r2SCAN+rVV10 gives Cs2Cu2VTe4 (#21) an energy of formation of -0.69 eV/atom.
hybrid DFT (HSE06) predicts that GaSb2BP4 (Pm) has a volume of 22.4 Å³/atom.
DFT (r2SCAN) gives BaHfRuO6 (#149) an energy above hull of 115 meV/atom, a cohesive energy of 5.89 eV/atom, a density of 6.04 g/cm³ and a formation energy with spin-orbit coupling of -2.368 eV/atom.
hybrid DFT (HSE06) gives Pb2Sn2HgS5 (Cm) a lattice constant a of 7.364 Å, a lattice constant b of 4.208 Å, a lattice constant c of 16.80 Å, a density of 6.463 g/cm³, a mean distance to the nearest neighbour of 2.641 Å and a β of the conventional cell of 91.60 °.